First-principles data

We ran r2SCAN+rVV10 on Li2(NH3)8Te2 (space group No. 2) and found that its volume of the conventional unit cell (Z = 1) is 357.1 Å³. When Y23Fe8SbO48 (space group No. 1) is calculated with r2SCANh, the volume of the conventional unit cell is 1062 Å³ and the number of formula units Z is 1. When RbAg4Cd8 (space group I4/mmm) is calculated with DFT (r2SCAN), the volume of the conventional unit cell (Z = 2) is 572.5 Å³ and the volume per atom is 22.02 Å³. When Cr6GaPb (space group No. 200) is calculated with DFT-PBE, the volume of the conventional unit cell (8 atoms) is 107.9 Å³ and the volume per atom is 13.48 Å³. We ran DFT (r2SCAN) on Hf3AlC (space group No. 63) and found that its volume of the conventional unit cell is 345.8 Å³ and its number of formula units Z is 4. We ran hybrid DFT (HSE06) on La2SbO2 (space group No. 139) and found that its volume of the conventional unit cell is 229.2 Å³ and its number of atoms in the cell is 10. When Cd3S2Te (space group No. 43) is calculated with Stillinger-Weber (force field), the volume of the conventional unit cell (Z = 16) is 2651 Å³. We ran DFT (LDA) on CsKNaScF6 (space group Pmmm) and found that its volume of the conventional unit cell is 147.5 Å³ and its number of atoms in the cell is 10. We ran DFT (LDA) on TiMoTe4 (space group No. 59) and found that its volume of the conventional unit cell is 301.8 Å³, its number of atoms in the cell is 12 and its volume per atom is 25.15 Å³. We ran vdW-DF3-opt2 on Pb3TeI3Cl (space group No. 164) and found that its volume of the conventional unit cell is 605.3 Å³, its number of atoms in the cell is 16 and its volume per atom is 37.83 Å³. We ran PET-MAD-S 1.6 (machine-learned potential) on ordered In0.25Sc0.25Al0.5N (space group No. 156) and found that its volume of the conventional unit cell (8 atoms) is 101.2 Å³. We ran DFT (r2SCAN) on W2MoSe9 (space group No. 65) and found that its volume of the conventional unit cell is 773.7 Å³, its number of formula units Z is 2 and its volume per atom is 32.24 Å³. We ran DFT-PBE on Be12V (space group No. 139) and found that its volume of the conventional unit cell is 218.3 Å³ and its number of atoms in the cell is 26. When KNiNp2S4 (space group No. 63) is calculated with DFT (r2SCAN), the volume of the conventional unit cell is 742.1 Å³ and the number of formula units Z is 4. We ran DFT-PBEsol on Zr2WGe2Si4 (space group No. 21) and found that its volume of the conventional unit cell (Z = 2) is 280.9 Å³ and its volume per atom is 15.61 Å³. We ran r2SCAN+rVV10 on Te2Br (space group No. 12) and found that its volume of the conventional unit cell (Z = 4) is 412.8 Å³. When Rh3Si2 (space group P-3m1) is calculated with DFT-PBEsol, the volume of the conventional unit cell is 69.11 Å³, the number of atoms in the cell is 5 and the volume per atom is 13.82 Å³. When URhSn (space group No. 189) is calculated with DFT (r2SCAN), the volume of the conventional unit cell is 192.0 Å³ and the number of atoms in the cell is 9. When InGaPSb (space group No. 17) is calculated with PET-MAD-S 1.6 (machine-learned potential), the volume of the conventional unit cell is 217.0 Å³ and the number of formula units Z is 2. We ran DFT-PBE on PdTl2 (space group No. 140) and found that its volume of the conventional unit cell is 280.1 Å³ and its number of formula units Z is 4. When InGaN2 (space group No. 115) is calculated with PBE+D3(BJ), the volume of the conventional unit cell is 54.09 Å³ and the number of formula units Z is 1. When Y3FeC (space group No. 63) is calculated with DFT-PBE, the volume of the conventional unit cell (20 atoms) is 426.6 Å³ and the volume per atom is 21.33 Å³. We ran DFT-PBEsol on LiPt7 (space group No. 225) and found that its volume of the conventional unit cell is 464.2 Å³, its number of formula units Z is 4 and its volume per atom is 14.51 Å³. We ran DFT-PBEsol on Fe3PbGe2 (space group P-6m2) and found that its volume of the conventional unit cell is 93.29 Å³, its number of atoms in the cell is 6 and its volume per atom is 15.55 Å³. We ran r2SCAN+rVV10 on C7H12AgBrN2O7S (space group No. 2) and found that its volume of the conventional unit cell is 645.4 Å³ and its number of formula units Z is 2. We ran DFT (r2SCAN) on LiNbO3 (space group No. 99) and found that its volume of the conventional unit cell (Z = 1) is 62.56 Å³ and its volume per atom is 12.51 Å³. We ran PET-MAD-S 1.6+D3(BJ) (machine-learned potential) on Mg3WO6 (space group No. 148) and found that its volume of the conventional unit cell (hexagonal axes) is 645.2 Å³ and its number of formula units Z is 6. We ran vdW-DF3-opt2 on LiBrO3·H2O (space group No. 1) and found that its volume of the conventional unit cell is 89.60 Å³ and its number of formula units Z is 1. When Hf2ZrSnSe3S5 (space group No. 1) is calculated with rev-vdW-DF2, the volume of the conventional unit cell is 290.5 Å³, the number of formula units Z is 1 and the volume per atom is 24.21 Å³. We ran BLYP on Sn3SeTe2 (space group No. 164) and found that its volume of the conventional unit cell (6 atoms) is 206.3 Å³. We ran hybrid DFT (HSE06) on Ba2Sr2Bi2S (space group I4/mmm) and found that its volume of the conventional unit cell (Z = 2) is 563.2 Å³. When Nb6AlSn (space group No. 38) is calculated with DFT (r2SCAN), the volume of the conventional unit cell (16 atoms) is 290.1 Å³.